Q: What does r2SCAN+D3(BJ) give for HgWO4 (C2/c)?
A: The conventional cell volume (24 atoms) is 323.2 Å³ and the volume per atom is 13.47 Å³.

Task: estimate the MACE-MPA-0 (machine-learned potential) result for TaMnRu6 (P4/mmm).
Answer: conventional cell volume (8 atoms) 115.4 Å³ and volume per atom 14.43 Å³

Q: What does r2SCAN give for CdGeO3 (I-42d)?
A: The conventional cell volume (40 atoms) is 634.8 Å³.

Task: estimate the r2SCAN result for K2Na(BF4)F2 (I-4m2).
Answer: conventional cell volume 297.4 Å³ and number of atoms in the cell 20

Task: estimate the vdW-DF result for InTe (R3m).
Answer: conventional cell volume (hexagonal axes, 12 atoms) 491.0 Å³ and volume per atom 40.92 Å³

Q: What does PBEsol give for Cs2MgZnF6 (Fm-3m)?
A: The conventional cell volume is 586.3 Å³ and the number of atoms in the cell is 40.

Task: estimate the r2SCAN+rVV10 result for PdSeS (P2_12_12_1).
Answer: conventional cell volume 246.4 Å³, number of formula units Z 4 and volume per atom 20.53 Å³

Q: What does r2SCAN give for SrRhIrGe2 (I-4m2)?
A: The conventional cell volume is 190.7 Å³ and the number of atoms in the cell is 10.

Q: What does HSE06 give for B19 MoRh (Pmma)?
A: The conventional cell volume is 56.87 Å³, the number of formula units Z is 2 and the volume per atom is 14.22 Å³.

Task: estimate the r2SCAN result for CaCoC (P4_2/mmc).
Answer: conventional cell volume (6 atoms) 97.80 Å³

Q: What does PBEsol give for Pt2Cu (P6_3/mmc)?
A: The conventional cell volume (6 atoms) is 84.12 Å³.

Task: estimate the r2SCAN+rVV10 result for SnGe2Te3 (P-3m1).
Answer: conventional cell volume 167.1 Å³ and number of formula units Z 1

Task: estimate the PET-OMat-S (machine-learned potential) result for CsIrS2 (R3m).
Answer: conventional cell volume (hexagonal axes, Z = 3) 274.8 Å³

Task: estimate the PBE result for Ti2NbSn (P42/mmc).
Answer: conventional cell volume (8 atoms) 146.6 Å³ and volume per atom 18.33 Å³

Task: estimate the PET-OMat-S (machine-learned potential) result for Sn5GeSi2 (Cm).
Answer: conventional cell volume 489.7 Å³ and number of atoms in the cell 16

Task: estimate the HSE06 result for Hf3Zr4GeO16 (P-4).
Answer: conventional cell volume (Z = 1) 262.3 Å³